DFT results

* body-centered cubic Ta, uniaxially strained by +1% along [001]: AM05 in-plane ρλ product 4.209 10⁻¹⁶ Ω m², ρλ along the c-axis 4.353 10⁻¹⁶ Ω m²
* HfNb2C2 (space group R-3m): DFT-PBEsol in-plane ρλ product 20.74 10⁻¹⁶ Ω m², ρλ along the c-axis 25.63 10⁻¹⁶ Ω m², ν_H 0.261, polycrystalline longitudinal elastic wave velocity v_l 6.551 km/s, polycrystalline transverse sound velocity 3.727 km/s, Debye temperature from elastic wave velocities 522.4 K
* WRu₂Si (space group P4/mmm): DFT-r2SCAN in-plane ρλ product 6.820 10⁻¹⁶ Ω m², ρλ along the c-axis 19.20 10⁻¹⁶ Ω m²